compound  symmetry  method  remark  net magnetic moment [μB/formula unit]
Pb9Hg2Cs4  I4mm  r²SCAN  -  0.00
Cs2ZnTe2  Pccm  r²SCAN+rVV10  -  0.00
IrOs2B2  I4/mmm  LDA  -  0.00
HgMg2Se3  Cc  r²SCAN+rVV10  -  0.00
BaRuO3  P3m1  r²SCAN  -  0.00
RuHg7Cu16Si8Te24S8  Cm  r²SCAN+rVV10  -  0.00
NaNi4(PO4)3  Pnnm  r²SCAN+U  -  4.0
Ni2SrP2  I4/mmm  r²SCAN  -  0.00
Co4ScSi2  P4_2/mnm  r²SCAN  -  5.57
SnIn2La9  P4/mmm  r²SCAN  -  2.44
Hf6In14Sc15CsSe42  R-3  r²SCAN+rVV10  -  0.00
V3TiO8  Pmm2  PW91  another spin order may be lower  3.02
InVO3  R3c  r²SCAN+U  -  2.0
CsCl-type CoTi  -  AM05  doubtful: the run may have ended in a false, metastable or unconverged electronic or spin state  0.00
Si12O23  C2  r²SCAN  -  0.00
IrYB  I4_1md  r²SCAN  -  0.00
tetragonal iron telluride  P4/nmm  rVV10  other calculations of this phase find no net moment  1.97
Co2RuGeSi2  P4mm  LDA  -  0.00
ReVF6  R-3  r²SCAN+U+rVV10  -  0.00
YGaN2  Pna21  r²SCAN  -  0.00
EuSe  Fm-3m  GGA-PBE  -  7.00
Sr2PdAg  Amm2  r²SCAN  -  0.00
ZnFeTiP3O12  R3c  r²SCAN+U  -  0.00
Na7Co2O6  C2/c  GGA-PBEsol  in its own antiferromagnetic order  0.00